monoclinic Pb4Se3Te (space group P2/c, #13) by r2SCAN → ΔE vs. Imm2 order -8.405 meV/atom